When TiZr2N (Immm) is calculated with PBEsol+DMFT, the electronic heat capacity coefficient γ is 7.964 mJ/(mol K²).